DFT results

Formula  Space group  Theory  Remark  Result
yttrium chloride  C2/m  r2SCAN+D4  -  M_tot per f.u. 0.00 μ_B
Mo2FeAl8  C2/m  r²SCAN  -  magnetic moment 0.00 μB/formula unit
FeCoPt2  Fm-3m  r²SCAN  not the ground state  net magnetic moment 6.01 μB per formula unit
CrMg6  Fm-3m  HSE  not the ground state  total spin moment 4.07 μB per formula unit
Ca2TaVO6  P-1  r2SCAN+U  -  magnetic moment per formula unit 0.00 μB
elpasolite Cs2NaBiF6  -  r2SCAN+rVV10  -  total magnetic moment per formula unit 0.00 μB
Pt2AuPb4  R-3m  r²SCAN  -  total spin moment 0.00 μB/formula unit
Li2RuTaO6  Pc  r²SCAN  -  total magnetic moment per formula unit 0.00 μB
CuTi6N4  R-3m  r²SCAN  -  total magnetic moment 0.00 μB per formula unit
Li3NiCoMnO6  C2  vdW-DF3-opt2  -  M_tot per f.u. 1.00 μ_B
Co2FeAl  Cmmm  GGA-PBEsol  another spin order may be lower  total spin moment 4.88 μB per formula unit
Fe4V2O9  P21/c  r²SCAN  -  net magnetic moment 0.00 μB/formula unit
Ba2VOsO6  P-3m1  PBE+U  another spin order may be lower  total magnetic moment 0.78 μB/formula unit
Pb2MnTeO6  R3  r2SCAN+U  -  magnetic moment 0.00 μB/formula unit
potassium sesquioxide  C2  r²SCAN  the magnetic order is undecided  magnetic moment 0.00 μB per formula unit
Au7Cd  P-6m2  r²SCAN  -  M_tot per f.u. 0.00 μ_B
MgScTi4Co6  I4/mmm  MS0  another spin order may be lower  net magnetic moment 3.37 μB/formula unit
Ta4CoSi  P4/nbm  r²SCAN  the magnetic order is undecided  magnetic moment 0.00 μB/formula unit
Rb2BrCl5  Pmc21  r2SCAN+rVV10  -  total spin moment 0.00 μB/formula unit
YMn4Au3  P4/mmm  r²SCAN  -  net moment per formula unit 0.00 μB
Cs2PdSn6  P-62m  LDA  -  net magnetic moment 0.00 μB per formula unit
TiRhSi  Pnma  r²SCAN  -  magnetic moment 0.00 μB/formula unit
Fe2Co3Ga  P2/m  r²SCAN  another spin order may be lower  net magnetisation 10.01 μB per formula unit
CaCrF6  Fm-3m  r2SCAN+U  -  net moment per formula unit 2.0 μB
Co5SbO12  C2/m  LDA  another spin order may be lower  net moment per formula unit 3.09 μB
Fe3Co2Ni  P4/mmm  WC  -  total magnetic moment per formula unit 12.43 μB
Ca3Zn4Si4  Immm  r²SCAN  -  magnetic moment 0.00 μB/formula unit
Zr2Rh  Fddd  r²SCAN  -  total magnetic moment 0.00 μB per formula unit
RbCuVF5  Imma  r²SCAN  another spin order may be lower  net moment per formula unit 2.0 μB
Ta3PoI7  P3m1  r2SCAN+rVV10  -  magnetic moment 0.00 μB/formula unit
Ni3Pd5Ag  I4mm  GGA-PBEsol  the magnetic order is undecided  net magnetic moment 3.73 μB per formula unit
CrCo3  P63/mmc  LDA+SOC  -  magnetic moment 0.00 μB per formula unit